BaSrCa in #156 by r2SCAN -> V/N 54 A^3/atom
Sc₂Pd₃Cu in #164 by r2SCAN -> ω_max 264 cm-1
K2AuI in P21/m by r²SCAN+rVV10 shifted to the HSE06 gap -> theoretical absorption onset energy minus bandgap 0.29 eV, threshold energy for direct absorption of 10 per micrometer 1.96 eV, ideal PCE at 0.5 μm absorber thickness (direct transitions only) 21.9 %
GeSi₂As₃ in #12 by r²SCAN+rVV10 -> formation energy -0.1 eV atom⁻¹
CaPd₃O₆ in #65 by HSE06 -> theoretical direct band gap 1.26 eV, crystallographic density D_x 6.62 g/cm^3, energy relative to the most stable decomposition products 21 meV atom⁻¹
Mg2In2Te5 in P-3m1 by r²SCAN+rVV10 -> G 14.9 GPa, modulus of elasticity 38.3 GPa, Poisson's ratio ν 0.29, crystallographic density D_x 5.24 g/cm^3, K 29.5 GPa, universal anisotropic index 0.59
PtP₂O₇ in #14, at a temperature of 600 K by r2SCAN -> median mean free path (MFP) of heat-conducting phonons 35 nm, median group velocity of heat-carrying phonons 3.2 km/s, median relaxation time of heat-carrying phonons 10 ps
K₆Na₃GaP₄ in #194 by r²SCAN+rVV10 -> EFG V_zz (K) 1.88 ×10²¹ V/m², quadrupole asymmetry parameter for potassium 0.02, K quadrupolar coupling magnitude 2.73 MHz, highest nuclear quadrupole resonance frequency of potassium 1.37 MHz, EFG V_zz (Na) -0.76 ×10²¹ V/m², quadrupole asymmetry parameter for sodium 0.36
cubic perovskite SrZrO₃, electrons by r²SCAN + SOC -> peak thermoelectric power factor per relaxation time at 300 K 12 ×10¹⁰ W/(m K² s), peak thermoelectric power factor per relaxation time at 600 K 39 ×10¹⁰ W/(m K² s), peak thermoelectric power factor per relaxation time at 900 K 75 ×10¹⁰ W/(m K² s)
Pt₂AuCu in #123, fixed Ni₂AuCu cell by PET-OMat-S (machine-learned potential) -> wavenumber of the lowest-lying optical phonon at the Brillouin zone centre (negative if imaginary) 140.8 cm-1
AgCu3O2 in R-3m, Cu vacancy, in the growth that favours it most by r²SCAN with HSE06 band edges -> formation energy (E_F = E_g/2) 0.95 eV
Rh₃Pd₂PtO₆ in #12 by HSE12s -> theoretical band-gap energy 0.0 eV